Simulation summary

CaW$_{2}$B$_{6}$ (space group #71) / r²SCAN / mean interband ε2 from 800 to 2500 nm 27
YRhAg (space group #194) / r²SCAN / mean interband ε2 from 800 to 2500 nm 24
Rh$_{2}$IrAl$_{3}$ (space group #123) / r²SCAN / mean interband ε2 from 800 to 2500 nm 21
La$_{4}$Sb$_{2}$PN$_{2}$ (space group #12) / r2SCAN+rVV10 / mean interband ε2 from 800 to 2500 nm 3.6